Simulation summary

When Li$_2$CaAl$_2$Ge$_2$ (lithium calcium aluminum germanide) [No. 166] is calculated with r2SCAN, the number of 3p electrons per aluminum atom in filled states is 2.3, the centroid of the occupied Al 3p PDOS (E$_F$ = 0) is -4.32 eV, the number of 4s electrons per germanium atom in filled states is 1.4, the centroid of the occupied Ge 4s PDOS (E$_F$ = 0) is -9.26 eV, the number of 4p electrons per germanium atom in filled states is 3.6 and the centroid of the occupied Ge 4p PDOS (E$_F$ = 0) is -3.28 eV.
We ran HSE06 on Rb$_2$AgYF$_6$ (rubidium silver yttrium fluoride) [No. 225] and found that its atomic volume is 19.4 Å^3/atom.